Simulation summary

Pd5Au4Al4 (I4/m) was studied in r2SCAN meta-GGA, where its formation energy equals -0.6 eV/atom. A tantalum dopant on a zirconium site (TaZr) in monoclinic ZrO$_{2}$ (P2$_{1}$/c) was studied in HSE06 hybrid DFT (remark: further charges may be stable), where its emission width at 300 K (hole capture at charge 0) equals 0.64 eV. Within r2SCAN meta-GGA, a randomly mixed alloy of ScAg$_{2}$Au$_{2}$ (I4/m) is found to have a mixing energy of -44.5 meV/atom, an interaction parameter of -0.222 eV per shared site, a density of 12.27 g/cm³ and a volume above Vegard's law of 0.0 %. Within HSE06 hybrid DFT, erbium palladium antimonide (ErPdSb) (F$\bar{4}$3m) is found to have an electronic permittivity of 14.6, a refractive index of 3.82, a birefringence of 0.000, a reflectance below the gap of 0.343 and an electronic polarisability of 13.5 Å³ per formula unit. SnVS$_{3}$Se (Ima2) (under biaxial strain of -2% in the (001) plane) was studied in DFT (PBEsol), where its longest distance from Se to its first shell of neighbours equals 2.944 Å and its strain normal to the (001) plane equals 0.907 %. Fe7InCN (P42/mmc) was studied in HISS (remark: doubtful: the cells may be in different spin or electronic states, so their differences needn't come from the stated change), where its density of states within about 0.4 eV of the Fermi level equals 0.149 states/eV per atom, its spin polarisation near the Fermi level equals -34.96 % and its largest spin moment on one atom equals 3.171 μB. Within HSE06 hybrid DFT, C4H16N2O8S2Zn (C2/m) is found to have a calculated band gap of 6.8 eV. The (1 0 0) surface plane of lead titanium oxide (PbTi$_{3}$O$_{7}$) (P2$_{1}$/m) was studied in r2SCAN meta-GGA, where its surface ionization energy equals 5.7 eV. Within r2SCAN+rVV10, Sb$_{40}$S$_{60}$ glass (at.%) (remark: a learned potential made the glass; its conductivities tend to be high) is found to have a Cahill-Pohl minimum thermal conductivity at 300 K of 0.30 W/(m K), a Cahill-Pohl minimum thermal conductivity at high temperature of 0.30 W/(m K), a longitudinal speed of sound of 2.41 km/s and a transverse speed of sound of 1.29 km/s. Within HSE06 hybrid DFT, a randomly mixed alloy of As$_{0.25}$Sc$_{3.75}$C$_{3}$ (I$\bar{4}$3d) is found to have a calculated band gap with spin-orbit coupling of 1.18 eV. intermetallic Sr$_{2}$RhGa (R3m) was studied in r2SCAN+rVV10, where its shear modulus equals 9.4 GPa, its Young's modulus equals 25.6 GPa, its Poisson ratio equals 0.36, its density equals 4.46 g/cm³, its hydrostatic bulk modulus equals 26.5 GPa and its universal anisotropy index equals 2.7. intermetallic TiNb$_{2}$Zn (P4/mmm) was studied in r2SCAN meta-GGA, where its states at the Fermi level per eV per atom of its element (Ti 3d) equals 1.26, its states at the Fermi level per eV per atom of its element (Nb 4d) equals 0.81 and its states at the Fermi level per eV per atom of its element (Zn 3d) equals 0.018.